First-principles data

crystal; functional; result
MoSeTe/MoSSe vdW heterojunction; r²SCAN+rVV10; "binding energy per unit area 17.6 meV/Å²; interlayer spacing 3.77 angstrom; interface dipole potential step -0.0752 eV"
MoSeTe on MoSe2; r²SCAN+rVV10; "binding energy per unit area 17.4 meV/Å²; interlayer spacing 3.74 angstrom; interface dipole potential step -0.0890 eV"
PtTeSe/MoSe2 vdW heterojunction; r²SCAN+rVV10; "binding energy per unit area 16.3 meV/Å²; interlayer spacing 3.46 angstrom; interface dipole potential step 0.124 eV"
InSe/phosphorene vdW heterojunction; r²SCAN+rVV10; "binding energy per unit area 15.12 meV/Å²; interlayer spacing 3.474 angstrom; interface dipole potential step -0.039 eV"
W0.5Mo0.5Se2/PtSSe vdW heterojunction; r²SCAN+rVV10; "binding energy per unit area 16.03 meV/Å²; interlayer spacing 3.525 angstrom; interface dipole potential step -0.042 eV"
CdI2 on HfSSe; r²SCAN+rVV10; "binding energy per unit area 11.4 meV/Å²; interlayer spacing 3.63 angstrom; interface dipole potential step -0.0963 eV"
MgCl2 on MoSTe; r²SCAN+rVV10; "binding energy per unit area 11.8 meV/Å²; interlayer spacing 3.61 angstrom; interface dipole potential step -0.135 eV"
PdS2 on ZrSeS; r²SCAN+rVV10; "binding energy per unit area 14.61 meV/Å²; interlayer spacing 3.16 angstrom; interface dipole potential step -0.124 eV"
HfSe3/PbI2 vdW heterojunction; r²SCAN+rVV10; "binding energy per unit area 11.55 meV/Å²; interlayer spacing 3.655 angstrom"
PtSeS/PtTeSe vdW heterojunction; r²SCAN+rVV10; "binding energy per unit area 15.46 meV/Å²; interlayer spacing 3.267 angstrom; interface dipole potential step 0.081 eV"
ZrSe2 on MoSe2; r²SCAN+rVV10; "binding energy per unit area 15.55 meV/Å²; interlayer spacing 3.503 angstrom; interface dipole potential step 0.076 eV"